Crystal  Symmetry  Theory  Result
SnHg2ZnTe4  R3m  DFT-LDA  volume of the unit cell (hexagonal axes) 837.1 Å³; number of atoms in the cell 24
C₈H₆Cl₄  P1̄  rVV10  volume of the unit cell 234.1 Å³; number of formula units Z 1